Calculated properties

crystal, space group, case, theory, result
Ge₅Te₆, R3̄m, -, r2SCAN+rVV10, Cv (T = 50 K) 143 J/(mol K); Cv (T = 100 K) 226 J/(mol K); Cv (T = 200 K) 261 J/(mol K); Cv (T = 298 K) 268 J/(mol K); Cv (T = 600 K) 273 J/(mol K); Cv (T = 1000 K) 274 J/(mol K)
BaAg5Sn7, Imm2, -, r2SCAN, energy above the convex hull 127 meV atom⁻¹; crystal binding energy relative to isolated atoms 3.06 eV/atom; D(E_F) 0.34 per eV per atom; Sommerfeld constant without mass enhancement 10.3 mJ/(mol K²); ρ_calc 7.92 g/cm3; ΔH_f (incl. SOC) -0.040 eV/atom
ThNCl (thorium nitride chloride), P4/nmm, -, r2SCAN, Cv (T = 50 K) 18.3 J/(mol K); Cv (T = 100 K) 38.1 J/(mol K); Cv (T = 200 K) 56.1 J/(mol K); Cv (T = 298 K) 63.9 J/(mol K); Cv (T = 600 K) 71.7 J/(mol K); Cv (T = 1000 K) 73.5 J/(mol K)
Ba2TaNb4O9, P4/mmm, -, r2SCAN, energy above the convex hull 0.0 meV atom⁻¹; crystal binding energy relative to isolated atoms 6.80 eV/atom; D(E_F) 0.14 per eV per atom; Sommerfeld constant without mass enhancement 5.1 mJ/(mol K²); ρ_calc 7.54 g/cm3; ΔH_f (incl. SOC) -2.843 eV/atom
CSe₂Y₃, Immm, -, r2SCAN, energy above the convex hull 47 meV atom⁻¹; crystal binding energy relative to isolated atoms 5.77 eV/atom; D(E_F) 0.28 per eV per atom; Sommerfeld constant without mass enhancement 3.96 mJ/(mol K²); ρ_calc 5.62 g/cm3
HfTi3O5, C2/m, -, "PET-OMat, harmonic, on a structure that the potential relaxed and DFT didn't", "ω_upper/ω_lower of the lowest phonon gap (MLIP, 1 if none) 1; ZPE (MLIP) 63.0 meV atom⁻¹; vibrational entropy at 298 K from a machine-learning potential 170.1 J/(mol K)"
ordered CdSn₀.₅Si₀.₅As₂, I4̄, -, r2SCAN+rVV10, Cv (T = 50 K) 34.8 J/(mol K); Cv (T = 100 K) 63.2 J/(mol K); Cv (T = 200 K) 86.0 J/(mol K); Cv (T = 298 K) 92.8 J/(mol K); Cv (T = 600 K) 98.0 J/(mol K); Cv (T = 1000 K) 99.2 J/(mol K)
Ga₄Ti₂Y, I4/mmm, -, PBEsol+DMFT, γ 18.494 mJ/(mol K²)
CTiZr, C2/m, -, PBEsol+DMFT at 600 K with a fixed double counting, "minimum of the magnetic-ion character at the VBM and at the CBM (DMFT, 0 if gapless or if the gap is set by a wide band) 0.00 %; electronic heat capacity coefficient by DMFT 5.07 mJ/(mol K²)"
GaRu₅, Cmmm, in the unit cell of Fe₅Ga, PBEsol+DMFT, γ 14.046 mJ/(mol K²)
Ni₄Pd(100) surface, C2/m, thickness t = 3.6 Å, PBEsol+DMFT, γ 218.75 mJ/(mol K²)
C₄Cr₄Sc, I4/m, pressurized to 6 GPa, PBEsol+DMFT, γ 21.078 mJ/(mol K²)